{"formula": "CaSnTe2", "sg": "P4/mmm", "xc": "LDA", "remark": "doubtful: the cell and its end members may not have kept one structure", "mixing energy relative to SnTe and CaTe in the Fm-3m structure [meV per atom]": 24.22}